| Crystal | Symmetry | System | Method | Remark | Result | measured |
|---|---|---|---|---|---|---|
| Pu2PdK3O9 | P-3m1 | - | r2SCAN | - | energy above hull 85 meV/atom; cohesive energy 4.72 eV/atom; states at Fermi level 0.22 per eV per atom; unenhanced Sommerfeld coefficient 7.8 mJ/(mol K²); density 6.72 g/cm³; formation energy with spin-orbit coupling -2.202 eV/atom | - |
| ThCeLi2Te4 | P2/m | - | r2SCAN+rVV10 | - | energy above hull 55 meV/atom; cohesive energy 4.37 eV/atom; states at Fermi level 0.55 per eV per atom; unenhanced Sommerfeld coefficient 10.40 mJ/(mol K²); density 6.23 g/cm³; formation energy with spin-orbit coupling -1.374 eV/atom | - |
| BeScAlTiO6 | Pna21 | - | r2SCAN, harmonic | - | ratio of the lowest phonon gap's upper edge to its lower (1 if there is no gap) by r2SCAN 1; zero-point energy by r2SCAN 85.0 meV per atom; vibrational entropy at 298 K by r2SCAN 128 J/(mol K) | - |
| Ti6PdIn | Pm-3 | - | PET-OMAD-S (machine-learned potential) | - | lowest optical phonon at the zone centre (negative if imaginary) 119.2 cm⁻¹; mean linear thermal expansion coefficient at 300 K 11.47 10⁻⁶/K; mean Grüneisen parameter at 300 K 1.753; heat capacity at constant pressure at 300 K 191.68 J/(mol K); entropy at 298.15 K 258.08 J/(mol K) | - |
| amorphous Ta-Sc-O (cation ratio Ta:Sc = 56:44) | - | - | r2SCAN+rVV10 | a learned potential made the glass | vibrational entropy at 300 K 2.31 k_B per atom; zero-point energy 71.1 meV/atom | - |
| Zn3PtBa | Imma | - | r2SCAN | - | energy above hull 0.0 meV/atom; cohesive energy 2.94 eV/atom; states at Fermi level 0.59 per eV per atom; unenhanced Sommerfeld coefficient 6.95 mJ/(mol K²); density 7.80 g/cm³; formation energy with spin-orbit coupling -0.513 eV/atom | - |
| Ga7Ir2Y3 | Cmmm | - | r2SCAN | - | energy above hull 47 meV/atom; cohesive energy 4.63 eV/atom; states at Fermi level 0.43 per eV per atom; unenhanced Sommerfeld coefficient 12.2 mJ/(mol K²); density 8.16 g/cm³; formation energy with spin-orbit coupling -0.754 eV/atom | - |
| La5Ge2As | I4/mcm | - | r2SCAN | - | energy above hull 91 meV/atom; cohesive energy 4.73 eV/atom; states at Fermi level 0.64 per eV per atom; unenhanced Sommerfeld coefficient 12.00 mJ/(mol K²); density 6.61 g/cm³ | - |
| AuAg4Ca5 | P4/mmm | - | r2SCAN | - | energy above hull 31 meV/atom; cohesive energy 2.92 eV/atom; states at Fermi level 0.76 per eV per atom; unenhanced Sommerfeld coefficient 18.0 mJ/(mol K²); density 5.57 g/cm³; formation energy with spin-orbit coupling -0.390 eV/atom | - |
| AgAu3Ti2 | P4mm | - | PBEsol+DMFT | - | electronic heat capacity coefficient γ 14.718 mJ/(mol K²) | - |
| BaScGa2 | P4/mmm | - | r2SCAN | - | energy above hull 87 meV/atom; cohesive energy 3.43 eV/atom; states at Fermi level 0.69 per eV per atom; unenhanced Sommerfeld coefficient 6.48 mJ/(mol K²); density 5.33 g/cm³ | - |
| AlRuY4 | C2/c | - | r2SCAN | - | energy above hull 53 meV/atom; cohesive energy 4.70 eV/atom; states at Fermi level 0.89 per eV per atom; unenhanced Sommerfeld coefficient 12.54 mJ/(mol K²); density 4.98 g/cm³ | - |
| BiSrAs | P21/m | - | r2SCAN+rVV10 | - | energy above hull 39 meV/atom; cohesive energy 3.34 eV/atom; states at Fermi level 0.35 per eV per atom; unenhanced Sommerfeld coefficient 2.49 mJ/(mol K²); density 6.83 g/cm³; formation energy with spin-orbit coupling -0.831 eV/atom | - |
| Pt3La6Ge | P21/m | - | r2SCAN | - | energy above hull 60 meV/atom; cohesive energy 5.42 eV/atom; states at Fermi level 0.95 per eV per atom; unenhanced Sommerfeld coefficient 22.3 mJ/(mol K²); density 8.10 g/cm³; formation energy with spin-orbit coupling -0.951 eV/atom | - |
| amorphous Fe-B-Sc (29 at.% B and 7 at.% Sc, balance Fe) | - | - | r2SCAN | a learned potential made the glass | vibrational entropy at 300 K 2.74 k_B per atom; zero-point energy 54.6 meV/atom | - |
| Ca2MgRh2 | Immm | - | r2SCAN | - | energy above hull 0.0 meV/atom; cohesive energy 3.78 eV/atom; states at Fermi level 0.40 per eV per atom; unenhanced Sommerfeld coefficient 4.70 mJ/(mol K²); density 4.84 g/cm³ | - |
| Ga4Co4Fe4NbTa3 | P-43m | at 2 GPa | PBEsol+DMFT | - | electronic heat capacity coefficient γ 92.46 mJ/(mol K²) | - |
| GaCu2AuS4 | Fmm2 | - | PBEsol+DMFT | doubtful: differences from other cells or methods may come from unequal k-meshes, smearings or other settings | electronic heat capacity coefficient γ 17.432 mJ/(mol K²) | - |
| PtSnGe | F-43m | - | PBEsol | - | lowest optical phonon at the zone centre (negative if imaginary) 139.0 cm⁻¹; mean linear thermal expansion coefficient at 300 K 11.61 10⁻⁶/K; mean Grüneisen parameter at 300 K 2.047; heat capacity at constant pressure at 300 K 74.85 J/(mol K); entropy at 298.15 K 124.62 J/(mol K) | - |
| CoZrGe | P4/nmm | - | PBEsol+DMFT | - | electronic heat capacity coefficient γ 8.928 mJ/(mol K²) | - |
| FeLa6Ge2S14 | P3 | - | r2SCAN | - | vibrational entropy (50 K) 76 J/(mol K); vibrational entropy (100 K) 242 J/(mol K); vibrational entropy (200 K) 527 J/(mol K); vibrational entropy (298 K) 729 J/(mol K); vibrational entropy (600 K) 1113 J/(mol K); vibrational entropy (1000 K) 1403 J/(mol K) | - |
| Y2CaS3 | P-3m1 | - | r2SCAN | - | energy above hull 0.0 meV/atom; cohesive energy 5.53 eV/atom; states at Fermi level 0.30 per eV per atom; unenhanced Sommerfeld coefficient 4.20 mJ/(mol K²); density 4.01 g/cm³ | - |
| La2ZnO2 | I4/mmm | - | r2SCAN | - | energy above hull 92 meV/atom; cohesive energy 5.49 eV/atom; states at Fermi level 0.50 per eV per atom; unenhanced Sommerfeld coefficient 5.90 mJ/(mol K²); density 5.69 g/cm³ | - |
| cobalt diselenide (CoSe2) | C2/m | at 9 GPa | PBEsol+DMFT | - | electronic heat capacity coefficient γ 2.397 mJ/(mol K²) | CoSe2 (phase not stated) at ambient pressure: Sommerfeld coefficient 18 mJ/(mol K²) (single crystal) |
| LaCo6Sn4 | P-6m2 | - | r2SCAN | - | energy above hull 227 meV/atom; cohesive energy 4.10 eV/atom; states at Fermi level 0.35 per eV per atom; unenhanced Sommerfeld coefficient 9.1 mJ/(mol K²); density 8.28 g/cm³; formation energy with spin-orbit coupling 0.023 eV/atom | - |
| AlAg2Ba | P63/mmc | - | r2SCAN | - | energy above hull 44 meV/atom; cohesive energy 3.10 eV/atom; states at Fermi level 0.53 per eV per atom; unenhanced Sommerfeld coefficient 4.96 mJ/(mol K²); density 5.87 g/cm³ | - |
| Ba2ZnScB3O9 | P-1 | - | r2SCAN | - | isochoric heat capacity (50 K) 54 J/(mol K); isochoric heat capacity (100 K) 128 J/(mol K); isochoric heat capacity (200 K) 216 J/(mol K); isochoric heat capacity (298 K) 269 J/(mol K); isochoric heat capacity (600 K) 344 J/(mol K); isochoric heat capacity (1000 K) 376 J/(mol K) | - |
| scandium oxyfluoride (ScOF) | Pnma | - | PET-OMAD-S (machine-learned potential) | - | lowest optical phonon at the zone centre (negative if imaginary) 124.8 cm⁻¹; mean linear thermal expansion coefficient at 300 K 10.43 10⁻⁶/K; mean Grüneisen parameter at 300 K 1.453; heat capacity at constant pressure at 300 K 59.88 J/(mol K); entropy at 298.15 K 52.35 J/(mol K) | - |
| Ir7Nb | Fm-3m | - | PBEsol+DMFT | - | electronic heat capacity coefficient γ 14.976 mJ/(mol K²) | - |
| VTiZrS6 | P3m1 | - | PBEsol+DMFT | - | electronic heat capacity coefficient γ 32.031 mJ/(mol K²) | - |
| Li4Ba3As4 | Immm | - | r2SCAN | - | vibrational entropy (50 K) 51 J/(mol K); vibrational entropy (100 K) 143 J/(mol K); vibrational entropy (200 K) 288 J/(mol K); vibrational entropy (298 K) 386 J/(mol K); vibrational entropy (600 K) 571 J/(mol K); vibrational entropy (1000 K) 710 J/(mol K) | - |
| strontium orthoplumbate (Sr2PbO4) | Pbam | - | r2SCAN | - | vibrational entropy (50 K) 14.0 J/(mol K); vibrational entropy (100 K) 49.7 J/(mol K); vibrational entropy (200 K) 119.7 J/(mol K); vibrational entropy (298 K) 175.7 J/(mol K); vibrational entropy (600 K) 287.7 J/(mol K); vibrational entropy (1000 K) 374.5 J/(mol K) | - |